Calculated properties

In5P2As3 (I-4m2)
functional: r2SCAN+D3(BJ)-ATM
volume of the unit cell (20 atoms): 541.1 Å³

Al5P4As (I-4m2)
functional: r²SCAN
volume of the unit cell: 418.8 Å³
number of formula units Z: 2

NaPbP3O9 (P-1)
functional: r²SCAN
volume of the unit cell (Z = 2): 373.2 Å³
volume per atom: 13.33 Å³

Mo3B4 (Immm)
functional: SevenNet-l3i5 (machine-learned potential)
volume of the unit cell (14 atoms): 136.6 Å³
volume per atom: 9.754 Å³